Calculated properties

Crystal; Space group; Method; Result
Fe13Si2; C2/m; GGA-PBEsol; unit cell volume (30 atoms) 321.7 Å³
La2Ir2RhHg; C2/m; HSE; unit cell volume (Z = 2) 239.9 Å³
Rb3Cl2Br; No. 187; GGA-PBE; "cell volume V 236.2 Å³; number of atoms in the cell 6; volume per atom 39.36 Å³"
SrVNiAs2; I-4m2; MACE-MPA-0 (machine-learned potential); volume of the unit cell (Z = 2) 199.7 Å³